Simulation summary

Mg3CdTe4 (I-42m, no. 121); HSE06+D3; total magnetic moment per atom 0.0 μB/atom